Q: What does r²SCAN give for a configurationally random alloy of (Lu$_{x}$Bi$_{1-x}$)$_{2}$Sn$_{2}$O$_{7}$ (x = 0.75) [Fd$\bar{3}$m]?
A: The mean first-shell distance R for Lu–O pairs is 2.41 angstrom and the mean first-shell distance R for Bi–O pairs is 2.51 angstrom.

Q: What does r²SCAN give for a random alloy of La2Sn1.8Zr0.2O7 [Fd-3m]?
A: The mean first-shell distance R for Sn–O pairs is 2.08 angstrom and the mean first-shell distance R for Zr–O pairs is 2.11 angstrom.

Q: What does r²SCAN give for a random alloy of LaAuGe0.75Sn0.25 [P63mc]?
A: The mean first-shell distance R for Au–Ge pairs is 2.62 angstrom and the mean first-shell distance R for Au–Sn pairs is 2.74 angstrom.

Task: estimate the r²SCAN result for a configurationally random alloy of Ga$_{x}$Fe$_{1-x}$P (x = 0.938) [F$\bar{4}$3m].
Answer: mean first-shell distance R for Ga–P pairs 2.36 angstrom and mean first-shell distance R for Fe–P pairs 2.33 angstrom

Q: What does r2SCAN+rVV10 give for a configurationally random alloy of W$_{x}$V$_{1-x}$S$_{2}$ (x = 0.95) [R3m]?
A: The mean first-shell distance R for W–S pairs is 2.40 angstrom and the mean first-shell distance R for V–S pairs is 2.36 angstrom.

Q: What does r2SCAN+rVV10 give for a configurationally random alloy of Ba$_{1.125}$Sr$_{1.875}$GeO [Pnma]?
A: The mean first-shell distance R for Ba–O pairs is 2.69 angstrom and the mean first-shell distance R for Sr–O pairs is 2.57 angstrom.

Q: What does r2SCAN+rVV10 give for a configurationally random alloy of In$_{x}$Ga$_{1-x}$P (x = 0.492) [F$\bar{4}$3m]?
A: The mean first-shell distance R for In–P pairs is 2.53 angstrom and the mean first-shell distance R for Ga–P pairs is 2.38 angstrom.

Q: What does r²SCAN give for a configurationally random alloy of ZnS$_{1-x}$O$_{x}$ (x = 0.033) [P6$_{3}$mc]?
A: The mean first-shell distance R for Zn–S pairs is 2.33 angstrom and the mean first-shell distance R for Zn–O pairs is 2.04 angstrom.

Task: estimate the r2SCAN+rVV10 result for a configurationally random alloy of Ge$_{x}$Sr$_{1-x}$Te (x = 0.486) [Fm$\bar{3}$m].
Answer: mean first-shell distance R for Ge–Te pairs 3.15 angstrom and mean first-shell distance R for Sr–Te pairs 3.29 angstrom

Q: What does r²SCAN give for a random alloy of Ti0.75Ta2.25AlC2 [P63/mmc]?
A: The mean first-shell distance R for Ti–C pairs is 2.16 angstrom and the mean first-shell distance R for Ta–C pairs is 2.19 angstrom.

Q: What does r2SCAN+rVV10 give for a configurationally random alloy of Cu$_{2}$ZnSi$_{0.667}$Ge$_{0.333}$Te$_{4}$ [I$\bar{4}$2m]?
A: The mean first-shell distance R for Si–Te pairs is 2.56 angstrom and the mean first-shell distance R for Ge–Te pairs is 2.63 angstrom.

Task: estimate the r²SCAN result for a configurationally random alloy of La$_{3}$Ir$_{0.375}$Ta$_{0.625}$O$_{7}$ [Cmcm].
Answer: mean first-shell distance R for Ir–O pairs 1.98 angstrom and mean first-shell distance R for Ta–O pairs 2.00 angstrom

Task: estimate the r²SCAN result for a configurationally random alloy of Fe$_{x}$Sn$_{1-x}$Pt$_{3}$ (x = 0.75) [Pm$\bar{3}$m].
Answer: mean first-shell distance R for Fe–Pt pairs 2.76 angstrom and mean first-shell distance R for Sn–Pt pairs 2.82 angstrom

Task: estimate the r²SCAN result for a configurationally random alloy of Nb$_{x}$Al$_{1-x}$B$_{2}$ (x = 0.75) [P6/mmm].
Answer: mean first-shell distance R for Nb–B pairs 2.44 angstrom and mean first-shell distance R for Al–B pairs 2.41 angstrom

Q: What does r²SCAN give for a configurationally random alloy of Hf$_{x}$Mn$_{1-x}$B$_{2}$ (x = 0.5) [P6/mmm]?
A: The mean first-shell distance R for Hf–B pairs is 2.46 angstrom and the mean first-shell distance R for Mn–B pairs is 2.43 angstrom.

Q: What does r2SCAN+rVV10 give for a configurationally random alloy of Bi$_{4}$Ge$_{0.5}$Sn$_{0.5}$Te$_{7}$ [P$\bar{3}$m1]?
A: The mean first-shell distance R for Ge–Te pairs is 3.02 angstrom and the mean first-shell distance R for Sn–Te pairs is 3.13 angstrom.

Task: estimate the r²SCAN result for a configurationally random alloy of Al$_{x}$Ti$_{1-x}$B$_{2}$ (x = 0.5) [P6/mmm].
Answer: mean first-shell distance R for Al–B pairs 2.38 angstrom and mean first-shell distance R for Ti–B pairs 2.38 angstrom

Q: What does r²SCAN give for a configurationally random alloy of Sc$_{x}$Mn$_{1-x}$S (x = 0.25) [Fm$\bar{3}$m]?
A: The mean first-shell distance R for Sc–S pairs is 2.61 angstrom and the mean first-shell distance R for Mn–S pairs is 2.59 angstrom.

Task: estimate the r²SCAN result for a configurationally random alloy of CaAl$_{0.4}$Ga$_{3.6}$O$_{7}$ [C2/c].
Answer: mean first-shell distance R for Al–O pairs 1.77 angstrom and mean first-shell distance R for Ga–O pairs 1.84 angstrom

Q: What does r²SCAN give for a configurationally random alloy of TiAl$_{1-x}$Ga$_{x}$ (x = 0.75) [P4/mmm]?
A: The mean first-shell distance R for Ti–Al pairs is 2.82 angstrom, the mean first-shell distance R for Ti–Ga pairs is 2.80 angstrom, the mean nearest-neighbour Al–Al distance is 2.77 angstrom, the mean first-shell distance R for Al–Ga pairs is 2.78 angstrom and the mean nearest-neighbour Ga–Ga distance is 2.81 angstrom.